Cs2Mg2CuAgSe4 [C2/m] | HSE | volume of the conventional unit cell (Z = 2) 607.7 Å³ | volume per atom 30.38 Å³
Rb₂GeB₄O₉ [P2₁] | r²SCAN | unit cell volume 872.3 Å³ | number of formula units Z 4
ZrTi₂O [Cmmm] | r²SCAN | cell volume (Z = 2) 118.4 Å³
MnFeGaO₄ [Cm] | r²SCAN+U | cell volume V 304.4 Å³ | number of atoms in the cell 28 | volume per atom 10.87 Å³
CuAu₂Zn [P4mm] | PET-OMat-S (machine-learned potential) | volume of the conventional unit cell (4 atoms) 62.29 Å³
LiInAs [P3̄m1] | PET-MAD-S 1.6 (machine-learned potential) | volume of the unit cell 136.7 Å³ | number of atoms in the cell 6 | volume per atom 22.79 Å³
CuGaGe₂P₄ [Pc] | r²SCAN | unit-cell volume (Z = 2) 309.6 Å³ | volume per atom 19.35 Å³
Cu₄BeO₅ [I4̄m2] | r²SCAN+U | volume of the unit cell 198.6 Å³ | number of atoms in the cell 20
Ti₂N₂S [P6₃/mmc] | r²SCAN | cell volume (Z = 2) 120.4 Å³
antiperovskite Ni₃InN | r²SCAN+rVV10 | volume of the conventional unit cell (Z = 1) 55.95 Å³
CaLa₂Ni₂ [Cmmm] | r²SCAN | unit cell volume (Z = 2) 267.1 Å³ | volume per atom 26.71 Å³
ZnScNb₂N₅ [P4/mmm] | r²SCAN | volume of the unit cell 116.5 Å³ | number of atoms in the cell 9
Cs₂Tl₂CaCl₆ [C2/m] | r²SCAN+rVV10 | unit cell volume 771.3 Å³ | number of formula units Z 2 | volume per atom 35.06 Å³
Al₄GeO₈ [C2/m] | GGA-PBEsol | volume of the conventional unit cell 259.2 Å³ | number of atoms in the cell 26
Ta₃Ga [Pm3̄n] | BLYP | unit cell volume 144.7 Å³ | number of formula units Z 2
MgTlO6Br [P-31m] | MACE-MPA-0 (machine-learned potential) | unit cell volume 239.1 Å³ | number of atoms in the cell 18 | volume per atom 13.28 Å³